First-principles data

We ran DFT-r2SCAN on Nb2MnB2 (P4/mbm) and found that its density is 7.57 g/cm³.

When TiNi2Ga2 (P-3m1, trigonal) is calculated with DFT-r2SCAN, the density is 7.26 g/cm³, the energy above competing phases is 74 meV/atom, the cohesive energy is 4.37 eV/atom and the states at Fermi level is 0.22 per eV per atom.

We ran vdW-DF-cx on Cs2La2GeTe2 (R-3m) and found that its density is 4.65 g/cm³, its energy above competing phases is 166 meV/atom and its states at Fermi level is 0.58 per eV per atom.

We ran r2SCAN+rVV10 on amorphous Zn41In32Si27 oxide (remark: a learned potential made the glass) and found that its density is 5.058 g/cm³, its Young's modulus is 90.672 GPa, its mean coordination of the cations is 4.615, its mean bond length is 1.970 Å and its formation energy is -2.096 eV/atom.

We ran DFT-HSE06 on CsRbLi4Cl6 (C2/m, monoclinic) and found that its density is 2.634 g/cm³, its mean distance to the nearest neighbour is 2.568 Å, its lattice constant a is 6.866 Å, its lattice constant b is 12.50 Å, its lattice constant c is 6.862 Å and its β of the conventional cell is 100.8 °.

When Na2ScO6Cl (R-3, rhombohedral) is calculated with DFT-HSE06, the density is 3.715 g/cm³, the mean distance to the nearest neighbour is 1.829 Å, the lattice constant a is 5.210 Å, the lattice constant c is 12.69 Å and the mean distance from the Cl site to its 6 nearest neighbours is 1.642 Å.

When amorphous As45Ge21Se34 is calculated with r2SCAN+rVV10 (remark: a learned potential made the glass), the density is 4.578 g/cm³, the Young's modulus is 24.859 GPa, the mean coordination is 2.873, the mean bond length is 2.448 Å and the formation energy is -0.026 eV/atom.

When Ba2NiRuTe6 (P-6m2, hexagonal) is calculated with DFT-r2SCAN, the density is 6.65 g/cm³, the energy above competing phases is 412 meV/atom, the cohesive energy is 3.49 eV/atom and the states at Fermi level is 0.49 per eV per atom.

We ran r2SCAN+rVV10 on C24H24FeN6O2S2 (P-1, triclinic) and found that its density is 1.59 g/cm³.

When BaSr4Ti5O15 (P4/mmm) is calculated with DFT-r2SCAN, the density is 5.31 g/cm³, the energy above competing phases is 3 meV/atom and the cohesive energy is 6.44 eV/atom. Experiment gives Ba0.2Sr0.8TiO3 (alloy, cubic perovskite, Pm-3m) a density of 5.317 g/cm³ (ceramic, X-ray (theoretical) density from measured unit cell volume, X-ray diffraction).

When Rb2MgZnF6 (Fm-3m, cubic) is calculated with DFT-r2SCAN, the density is 4.57 g/cm³, the energy above competing phases is 1 meV/atom and the cohesive energy is 4.17 eV/atom.

When Hg2CdZnSe4 (P-42m) is calculated with DFT-r2SCAN, the density is 6.75 g/cm³, the energy above competing phases is 15 meV/atom and the cohesive energy is 2.22 eV/atom.

We ran r2SCAN+rVV10 on GeSi5 (I-4m2, tetragonal) and found that its density is 2.89 g/cm³, its energy above competing phases is 5 meV/atom and its cohesive energy is 4.69 eV/atom.

We ran DFT-r2SCAN on FeCoSi2 (P21/m) and found that its density is 6.07 g/cm³, its energy above competing phases is 105 meV/atom, its cohesive energy is 4.97 eV/atom and its states at Fermi level is 0.30 per eV per atom.

We ran DFT-r2SCAN on Mg3Ni2 (P-3m1) and found that its density is 3.78 g/cm³, its energy above competing phases is 141 meV/atom, its cohesive energy is 2.88 eV/atom and its states at Fermi level is 0.53 per eV per atom.

When Ti3WC (Pm-3m) is calculated with DFT-r2SCAN, the density is 7.81 g/cm³, the cohesive energy is 6.18 eV/atom and the states at Fermi level is 0.49 per eV per atom.

When IrOs2Te6 (Pnma, orthorhombic) is calculated with DFT-r2SCAN, the density is 10.40 g/cm³, the energy above competing phases is 1 meV/atom and the cohesive energy is 4.32 eV/atom.

We ran DFT-r2SCAN on BaZn2(AsO4)2 (P2_1/c, monoclinic) and found that its density is 4.36 g/cm³, its energy above competing phases is -26 meV/atom and its cohesive energy is 4.46 eV/atom.

When BaIn3Bi (I4mm) is calculated with r2SCAN+rVV10 (remark: elastically unstable), the density is 7.09 g/cm³.

When PdSnBiSb (Pm, monoclinic) is calculated with DFT-PBEsol, the density is 7.511 g/cm³, the mean distance to the nearest neighbour is 2.666 Å, the lattice constant a is 7.184 Å, the lattice constant b is 4.327 Å, the lattice constant c is 7.908 Å and the β of the conventional cell is 91.14 °.

We ran r2SCAN+U on CrVO4 (Cc, monoclinic) and found that its density is 4.61 g/cm³ and its energy above competing phases is 41 meV/atom.

When BeCdHgSe3 (P3m1, trigonal) is calculated with DFT-PBEsol, the density is 6.335 g/cm³, the mean distance to the nearest neighbour is 2.426 Å, the lattice constant a is 4.073 Å, the lattice constant c is 10.20 Å and the mean distance from the Se site to its first shell of neighbours is 2.493 Å.

We ran DFT-r2SCAN on AcCoO3 (Pm-3m, cubic) and found that its density is 9.36 g/cm³.

We ran DFT-r2SCAN on Ba4HgAl6O14 (I-42m, tetragonal) and found that its density is 4.25 g/cm³, its energy above competing phases is 52 meV/atom and its cohesive energy is 5.82 eV/atom.